Computed values

InMnF3 (space group P-1), Bi substituting for Mn, 1 in 6; DFT (r2SCAN) (remark: not the ground state); ⟨d⟩ from the doped site to its 6 NNs 2.588 Å; change in average atomic volume 3.407 %